First-principles data

According to r2SCAN+U, BaMgNi3O8 (R-3m) has a magnetic moment of 0.00 μB/formula unit.
According to r2SCAN+rVV10, Ti3C2F2 (P-3m1) has a magnetic moment per formula unit of 0.00 μB.
According to r2SCAN, Rb3Ta3W13S32 (P-6) has a magnetic moment of 0.00 μB per formula unit.
At the r2SCAN level, NaLi2Tl3Cu2In2S10 (C2) shows a net magnetic moment of 0.00 μB per formula unit.
At the RPBE level, Cr2SeTe (Amm2) shows a total magnetic moment of 0.00 μB per formula unit.
At the r2SCAN level, Sc2Mn2N3Cl3 (P-6m2) (remark: another spin order may be lower) shows a magnetic moment of 7.09 μB/formula unit.
According to r2SCAN+rVV10, RbTlBr2 (Amm2) has a magnetic moment per formula unit of 0.00 μB.
At the r2SCAN level, Sc4NbGa3 (I4/mcm) shows a magnetic moment of 0.00 μB per formula unit.
At the r2SCAN level, RuPd3Ge2Si2 (P4mm) (remark: another spin order may be lower) shows a net moment of 0.56 μB/formula unit.
At the HSE06 level, SrLa2Se2S2 (Pnma) shows a total magnetic moment per formula unit of 0.00 μB.
According to r2SCAN, GdPd2Si (Pnma) (remark: the magnetic order is undecided) has a magnetic moment of 7.23 μB per formula unit.
At the r2SCAN+U level, pyrochlore Y2Mn2O7 shows a net magnetic moment of 6.00 μB/formula unit.
At the r2SCAN level, MgAg3 (P63/mmc) shows a total spin moment of 0.00 μB/formula unit.
At the r2SCAN level, Tl2MgF6 (Imma) shows a net magnetic moment of 0.00 μB per formula unit.
At the r2SCAN level, LiCuMnSe2 (P2_1/m) shows a net magnetic moment of 0.00 μB per formula unit.
At the r2SCAN level, Y2Cu2O5 (Pnn2) (remark: the magnetic order is undecided) shows a net magnetic moment of 0.00 μB/formula unit.